DFT results

When IrPtCo₆Si₄ in Pm, no. 6 is calculated with PBEsol (remark: another spin order may be lower), the net magnetic moment is 2.34 μB/formula unit. When NaSnTe in P3̄m1, no. 164 is calculated with r2SCAN+rVV10, the total spin moment per formula unit is 0.00 μB. When Li₁₆Cu₈V₇O₂₈(PO₄) in P1, no. 1 is calculated with r2SCAN+U, the magnetic moment is 0.00 μB/formula unit. We ran r2SCAN+rVV10 on AgBi₃Te₅ in P3m1, no. 156 and found that its net magnetic moment is 0.00 μB per formula unit. When Y2Sc4Ge3O2 in I4/mmm is calculated with r²SCAN, the net magnetic moment is 0.84 μB per formula unit. We ran LAK on BaSrRu₂O₆ in P4/mmm, no. 123 and found that its net magnetic moment is 4.18 μB per formula unit. When FeB-type YPt is calculated with r2SCAN+rVV10, the magnetic moment per formula unit is 0.00 μB. We ran r²SCAN on ScMoB₄ in P6/mmm, no. 191 and found that its magnetic moment is 0.00 μB/formula unit. When VMn₂Ga in P4/mmm, no. 123 is calculated with LDA (remark: doubtful: the result may owe much to the strain of another method's geometry), the magnetic moment per formula unit is 2.21 μB. When Cu2GeTeS2 in Imm2 is calculated with r2SCAN+rVV10, the magnetic moment is 0.00 μB per formula unit. When Pd2Ni in I4/mmm is calculated with LDA (VWN), the net moment is 1.36 μB/formula unit. We ran r2SCAN0 on tetragonal TiRh (remark: in its own antiferromagnetic order) and found that its net magnetic moment is 0.00 μB/formula unit. We ran r²SCAN on ZnGa₂SiN₄ in I4̄2m, no. 121 and found that its net magnetic moment is 0.00 μB per formula unit. When Y₇MoNi₈Bi₈ in F4̄3m, no. 216 is calculated with r²SCAN, the total magnetic moment per formula unit is 2.96 Bohr magnetons. When SnSb₂Te₄ in R3̄m, no. 166 is calculated with rev-vdW-DF2, the total spin moment is 0.00 μB per formula unit. We ran PBE on Na2TiTeO6 in R3 and found that its magnetic moment is 0.00 μB per formula unit.